Calculated properties

When ScPd8Cu2 [C2/m] is calculated with r2SCAN meta-GGA, the spectral width of the indefinite-permittivity range is 0.00 eV and the average interband ε₂ between 800 and 2500 nm is 47.

When tetragonal CoFe2 [I4/mmm, no. 139] is calculated with r2SCAN meta-GGA, the spectral width of the indefinite-permittivity range is 0.00 eV and the average interband ε₂ between 800 and 2500 nm is 20.

When tetragonal MoScGe [P4/nmm, no. 129] is calculated with r2SCAN meta-GGA, the spectral width of the indefinite-permittivity range is 0.00 eV and the average interband ε₂ between 800 and 2500 nm is 36.

We ran r2SCAN meta-GGA on tetragonal CuPd3Sr2As4 [P-4m2, no. 115] and found that its spectral width of the indefinite-permittivity range is 0.00 eV and its average interband ε₂ between 800 and 2500 nm is 35.

When Sr2Au4InSi3 [P-4m2] is calculated with r2SCAN meta-GGA, the spectral width of the indefinite-permittivity range is 0.00 eV and the average interband ε₂ between 800 and 2500 nm is 22.

When orthorhombic Sn2PdIr [Pmc21, no. 26] is calculated with r2SCAN meta-GGA, the spectral width of the indefinite-permittivity range is 0.00 eV and the average interband ε₂ between 800 and 2500 nm is 39.

When tetragonal ZnCu3Ca2Ge4 [P-4m2, no. 115] is calculated with r2SCAN meta-GGA, the spectral width of the indefinite-permittivity range is 0.00 eV and the average interband ε₂ between 800 and 2500 nm is 26.

We ran r2SCAN meta-GGA on tetragonal SnMgLa2 [P4/mmm, no. 123] and found that its spectral width of the indefinite-permittivity range is 0.00 eV and its average interband ε₂ between 800 and 2500 nm is 33.

We ran r2SCAN meta-GGA on tetragonal Al2Pt2La [P4/nmm, no. 129] and found that its spectral width of the indefinite-permittivity range is 0.00 eV and its average interband ε₂ between 800 and 2500 nm is 34.

When Sr2Rh4Sn3Sb [P-4m2] is calculated with r2SCAN meta-GGA, the spectral width of the indefinite-permittivity range is 0.00 eV and the average interband ε₂ between 800 and 2500 nm is 40.

We ran r2SCAN meta-GGA on monoclinic Ga2IrLa2 [C2/m, no. 12] and found that its spectral width of the indefinite-permittivity range is 0.00 eV and its average interband ε₂ between 800 and 2500 nm is 37.

We ran r2SCAN meta-GGA on hexagonal Ir3Ni2Sr [P6/mmm, no. 191] and found that its spectral width of the indefinite-permittivity range is 0.00 eV and its average interband ε₂ between 800 and 2500 nm is 56.

When monoclinic MoLaB3 [P21/m, no. 11] is calculated with r2SCAN meta-GGA, the spectral width of the indefinite-permittivity range is 0.00 eV and the average interband ε₂ between 800 and 2500 nm is 47.

When CrNi9Al2 [P4/mmm] is calculated with r2SCAN meta-GGA, the spectral width of the indefinite-permittivity range is 0.00 eV and the average interband ε₂ between 800 and 2500 nm is 59.

When rhombohedral Al9Mg2Ca [R-3m, no. 166] is calculated with r2SCAN meta-GGA, the spectral width of the indefinite-permittivity range is 0.00 eV and the average interband ε₂ between 800 and 2500 nm is 78.

When orthorhombic Zr7Hf3 [Immm, no. 71] is calculated with r2SCAN meta-GGA, the spectral width of the indefinite-permittivity range is 0.00 eV and the average interband ε₂ between 800 and 2500 nm is 43.

When tetragonal AuCuSb [P4/nmm, no. 129] is calculated with r2SCAN meta-GGA, the spectral width of the indefinite-permittivity range is 0.00 eV and the average interband ε₂ between 800 and 2500 nm is 26.

When La4NiAg3 [P4/mmm] is calculated with r2SCAN meta-GGA, the spectral width of the indefinite-permittivity range is 0.00 eV and the average interband ε₂ between 800 and 2500 nm is 23.

When orthorhombic InAu4Ca [Cmmm, no. 65] is calculated with r2SCAN meta-GGA, the spectral width of the indefinite-permittivity range is 0.00 eV and the average interband ε₂ between 800 and 2500 nm is 37.

When tetragonal Sn4Au3RhLa2 [P-4m2, no. 115] is calculated with r2SCAN meta-GGA, the spectral width of the indefinite-permittivity range is 0.00 eV and the average interband ε₂ between 800 and 2500 nm is 29.

When tetragonal Ag2Mg9Ba [I41/amd, no. 141] is calculated with r2SCAN meta-GGA, the spectral width of the indefinite-permittivity range is 0.00 eV and the average interband ε₂ between 800 and 2500 nm is 54.

We ran r2SCAN meta-GGA on tetragonal Cd2Hg [I4/mmm, no. 139] and found that its spectral width of the indefinite-permittivity range is 0.00 eV and its average interband ε₂ between 800 and 2500 nm is 35.

We ran r2SCAN meta-GGA on monoclinic InIrMg3 [P21/m, no. 11] and found that its spectral width of the indefinite-permittivity range is 0.00 eV and its average interband ε₂ between 800 and 2500 nm is 31.

We ran r2SCAN meta-GGA on monoclinic Ag2Cu2La3 [C2/m, no. 12] and found that its spectral width of the indefinite-permittivity range is 0.00 eV and its average interband ε₂ between 800 and 2500 nm is 47.

When rhombohedral Al4PtRuNi2 [R-3m, no. 166] is calculated with r2SCAN meta-GGA, the spectral width of the indefinite-permittivity range is 0.00 eV and the average interband ε₂ between 800 and 2500 nm is 33.

We ran r2SCAN meta-GGA on rhombohedral Al2Pd4MgLa [R-3m, no. 166] and found that its spectral width of the indefinite-permittivity range is 0.00 eV and its average interband ε₂ between 800 and 2500 nm is 49.

We ran r2SCAN meta-GGA on tetragonal BiTb2O2 [I4/mmm, no. 139] and found that its spectral width of the indefinite-permittivity range is 1.95 eV and its average interband ε₂ between 800 and 2500 nm is 1.7.

We ran r2SCAN meta-GGA on orthorhombic AlRu2Y2 [Cmce, no. 64] and found that its spectral width of the indefinite-permittivity range is 0.00 eV and its average interband ε₂ between 800 and 2500 nm is 41.

We ran r2SCAN meta-GGA on monoclinic Al2Ni8Sb [C2/m, no. 12] and found that its spectral width of the indefinite-permittivity range is 0.00 eV and its average interband ε₂ between 800 and 2500 nm is 40.

When orthorhombic Zn9Pd2Y3 [Immm, no. 71] is calculated with r2SCAN meta-GGA, the spectral width of the indefinite-permittivity range is 0.00 eV and the average interband ε₂ between 800 and 2500 nm is 51.